Calculated properties

## tungsten disulfide (0001)/gallium arsenate (0001) interface
r2SCAN+rVV10 results
interfacial work of separation: 0.301 J m-2
shortest nearest-neighbour distance across the interface: 2.80 Å
interface dipole potential: -0.469 eV

## calcium telluride (100)/scandium niobate (010) interface
r2SCAN+rVV10 results
interfacial work of separation: 0.48 J m-2
shortest nearest-neighbour distance across the interface: 2.46 Å
interface dipole potential: 0.38 eV

## YZn (110)/PdCoO<sub>2</sub> (01-12) interface
r2SCAN+rVV10 results
interfacial work of separation: 3.16 J m-2
shortest nearest-neighbour distance across the interface: 2.12 Å
junction contact potential: -1.37 eV

## Fm-3m NaI(100) on Pnna GeAsSe(001)
r2SCAN+rVV10 results
interfacial work of separation: 0.184 J m-2
shortest nearest-neighbour distance across the interface: 3.35 Å
interface dipole potential: 0.0249 eV

## silicon diselenide (110)/AgScO<sub>2</sub> (11-20) interface
r2SCAN+rVV10 results
interfacial work of separation: 0.36 J m-2
shortest nearest-neighbour distance across the interface: 2.82 Å
interface dipole potential: -0.32 eV

## scandium (0001) coating on matlockite-type lanthanum oxybromide (001)
r2SCAN+rVV10 results
remark: this method failed a lab check: a work of adhesion's change between two substrates
interfacial work of separation: 0.800 J m-2
W<sub>ad</sub> (capped at 2γ_metal): 0.799 J m-2
contact angle: 118 °

## calcium orthogermanate (100)/zinc oxide (10-10) interface
r2SCAN+rVV10 results
interfacial work of separation: 1.85 J m-2
shortest nearest-neighbour distance across the interface: 2.01 Å
interface dipole potential: -2.64 eV

## germanium (111)/barium trisulfide (101) interface
r2SCAN+rVV10 results
interfacial work of separation: 0.96 J m-2
shortest nearest-neighbour distance across the interface: 2.17 Å
interface dipole potential: 0.56 eV

## cubic carbon (100)/strontium titanate (100) interface
r2SCAN+rVV10 results
interfacial work of separation: 2.90 J m-2
shortest nearest-neighbour distance across the interface: 1.41 Å

## yttrium dititanate (100)/Zn<sub>3</sub>Mo<sub>2</sub>O<sub>9</sub> (10-2) interface
r2SCAN+rVV10 results
interfacial work of separation: 0.995 J m-2
shortest nearest-neighbour distance across the interface: 1.86 Å
interface dipole potential: -0.0522 eV

## osmium (0001) coating on Zr-ended orthorhombic perovskite-type calcium zirconate (010)
r2SCAN+rVV10 results
remark: this method failed a lab check: a work of adhesion's change between two substrates
interfacial work of separation: 1.78 J m-2
W<sub>ad</sub> (capped at 2γ_metal): 1.78 J m-2
contact angle: 121 °

## Fm-3m NdS(100) on P6/mmm LaZn5(10-10)
r2SCAN+rVV10 results
interfacial work of separation: 1.41 J m-2
shortest nearest-neighbour distance across the interface: 2.40 Å
junction contact potential: -1.81 eV

## Ti<sub>6</sub>O (10-10)/AlGaN<sub>2</sub> (010) [wurtzite (10-10)] interface
r2SCAN+rVV10 results
remark: this method failed a lab check: work of separation
interfacial work of separation: 3.47 J m-2

## vanadium (110)/copper cadmium germanium sulfide (010) interface
r2SCAN+rVV10 results
remark: this method failed a lab check: work of separation
interfacial work of separation: 2.97 J m-2

## F-43m AlAs(110) on Fd-3m Y2Ti2O7(110)
r2SCAN+rVV10 results
interfacial work of separation: 0.65 J m-2
shortest nearest-neighbour distance across the interface: 1.74 Å
interface dipole potential: 0.25 eV

## tetraindium tritelluride (010)/YNiBi (110) interface
r2SCAN+rVV10 results
interfacial work of separation: 1.20 J m-2
shortest nearest-neighbour distance across the interface: 2.47 Å
interface dipole potential: 0.634 eV

## P3121 Te(10-10) on P21/c As2S3(010)
r2SCAN+rVV10 results
interfacial work of separation: 0.355 J m-2
shortest nearest-neighbour distance across the interface: 3.37 Å
interface dipole potential: -0.107 eV

## MgAl<sub>2</sub>C<sub>2</sub> (0001)/tin(IV) fluoride (001) interface
r2SCAN+rVV10 results
interfacial work of separation: 1.26 J m-2
shortest nearest-neighbour distance across the interface: 1.69 Å
interface dipole potential: -4.02 eV

## AuSn<sub>4</sub> (010)/InGaSb<sub>2</sub> (100) [zincblende (110)] interface
r2SCAN+rVV10 results
remark: this method failed a lab check: work of separation
interfacial work of separation: 0.62 J m-2

## I4/mmm Ba4Sb2O(001) on R-3m Bi2Te2Se(0001)
r2SCAN+rVV10 results
interfacial work of separation: 0.44 J m-2
shortest nearest-neighbour distance across the interface: 3.52 Å

## molybdenum digermanide (001)/monoclinic zirconia (11-1) interface
r2SCAN+rVV10 results
remark: this method failed a lab check: work of separation
interfacial work of separation: 1.65 J m-2

## tantalum (110)/BaAu<sub>2</sub>O<sub>4</sub> (112) interface
r2SCAN+rVV10 results
remark: this method failed a lab check: work of separation
interfacial work of separation: 7.10 J m-2

## cubic zinc sulfide (110)/magnesium scandium sulfide (110) interface
r2SCAN+rVV10 results
interfacial work of separation: 0.628 J m-2
shortest nearest-neighbour distance across the interface: 2.28 Å
interface dipole potential: 0.422 eV

## SrHg (100)/cuprous chromite (1-102) interface
r2SCAN+rVV10 results
remark: this method failed a lab check: work of separation
interfacial work of separation: 1.58 J m-2